Calculated properties

HSE06 gives a Hf dopant on an Al site in amorphous Al40O60 (at.%) (averaged over sites) (remark: this method missed its lab check; a learned potential made the glass) an E_t − E_V, vertical transition 0 → +1 of 3.31 eV, a vertical transition level (0 → +1), depth below the conduction band minimum of 2.15 eV, an E_t − E_V, vertical transition -1 → 0 of 2.97 eV and a vertical transition level (-1 → 0), depth below the conduction band minimum of 2.49 eV.
r2SCAN+rVV10 predicts that rubidium yttrium uranium telluride (Rb4Y3UTe8) (R-3m) has an effective mass of holes in the a–b plane of 6.0 m_0.
r2SCAN-L gives Mo3Ru5 intermetallic (P-6m2) (remark: doubtful: it includes the strain energy of another functional's geometry) an enthalpy of formation of 0.07 eV per atom.
rVV10 gives C4Cl3CoO4Si (R3) a compression modulus of 11 GPa.
HSEsol predicts that NiBiNO (P4/nmm) has a calculated band gap of 0.00 eV.
r2SCAN gives titanium tantalum vanadium boride (Ti2TaV2B6) (Cmmm) an elastic stiffness C11 of 625 GPa, an elastic stiffness C12 of 78.5 GPa, an elastic stiffness C13 of 138 GPa, an elastic stiffness C22 of 580 GPa, an elastic stiffness C23 of 135 GPa and an elastic stiffness C33 of 494 GPa.
r2SCAN predicts that lanthanum palladium germanide (La2PdGe) (Amm2) has an enthalpy of formation of -0.91 eV per atom.
r2SCAN+rVV10 predicts that Ag2ZnSiTe4 (I-4) has a calculated band gap of 1.09 eV.
HSE06 predicts that F on S's site in SrAl2S4 (Fddd) (site 32h at 0.01 0.35 0.5) has an ε(−/+) − E_v of 3.43 eV and an E_c − ε(−/+) of 1.38 eV.
r2SCAN gives barium hafnium ruthenium oxide (BaHfRuO6) (P312) a spin splitting between the valence band edges of 0.74 eV and a CBM offset between the two spin channels of 0.68 eV.
r2SCAN+U gives Fr2UF8 (I4/mmm) an EFG V_zz (Fr) of 8.65 ×10²¹ V/m², an EFG asymmetry (Fr) of 0.00, an EFG V_zz (U) of -0.72 ×10²¹ V/m², an EFG asymmetry (U) of 0.00, an EFG V_zz (F) of 8.37 ×10²¹ V/m² and an EFG asymmetry (F) of 0.08.
r2SCAN+U predicts that Mg2CrSbO6 (P2_1/m) has an elastic stiffness C46 of -2.2 GPa.
r2SCAN predicts that barium iridium oxide (BaIrO3) (C2/c) has an average partial charge on iridium by Bader partitioning of 1.70 e and an average partial charge on oxygen by Bader partitioning of -1.10 e.
r2SCAN gives white tin (Sn) a room-temperature resistivity of 11.0 μΩ·cm. As measured, Sn (I41/amd) has a resistivity of 11 μΩ cm (white, 298 K).
r2SCAN+U+rVV10 gives lithium thallium manganese iodide (LiTl2MnI6) (P-1) a N(E_F) including spin-orbit coupling of 0.35 per eV per atom.
r2SCAN gives CuIn4AlSe8 (P-42m) an enthalpy of formation of -0.71 eV per atom.
r2SCAN+rVV10, against HSE06's band edges predicts that interstitial H in CuPN2 (I-42d) has a donor level below the CBM of 1.11 eV, an acceptor charge transition level referenced to the VBM of 2.16 eV and a deepest defect level measured from the nearest band edge of 1.11 eV.
r2SCAN predicts that CeTcIrSi2 (I-4m2) has a worst-axis resistivity scaling figure of merit ρ_0 × λ of 25.4 ×10⁻¹⁶ Ω m² and a transport spin polarization of -43 %.
r2SCAN gives Hg2Ge2AsP3 (C2) (600 K) a lattice thermal conductivity κ_L of 0.85 W/(m·K), a κ_L (isotopically pure) of 0.86 W/(m·K), a lattice thermal conductivity at a crystallite size of 100 nm of 0.64 W/(m·K), a lattice thermal diffusivity of 0.49 mm²/s, a volumetric heat capacity at constant volume of 1.75 MJ/(m³ K) and a C_v-weighted anharmonic phonon linewidth as % of frequency of 3.7.
r2SCAN+rVV10 gives potassium iron sulfide (K3FeS3) (P2_1/c) an elastic shear modulus of 10.8 GPa, a Young's modulus E of 28.0 GPa, a Poisson coefficient of 0.30, a crystal density of 2.39 g/cm^3, a bulk modulus B of 22.5 GPa and a Ranganathan–Ostoja-Starzewski anisotropy index of 0.43.
r2SCAN predicts that sodium vanadium oxide (NaV2O5) (Pmmn) has an elastic shear modulus of 39 GPa and a Young's modulus E of 95 GPa.
GFN1-xTB (tight binding) gives titanium oxide (Ti4O5) (I4/m) (ε_biax = +2% in the (100) plane) an average volume per atom of 10.0 Å^3/atom.
r2SCAN+rVV10 predicts that Ba2BiAlTe5 (Cmc21) has a tellurium 5s occupation number per atom of 1.8, a barycentre of the filled part of the Te 5s band referenced to the valence band edge E_v of -10.06 eV, a tellurium 5p occupation number per atom of 4.8 and a barycentre of the filled part of the Te 5p band referenced to the valence band edge E_v of -1.53 eV.
r2SCAN predicts that the (10-10) surface of LaCo3Ga2 (P6/mmm) (ending in half a plane of Co over Co) has a mean of the two principal surface stresses (tension positive) of 0.3 N/m.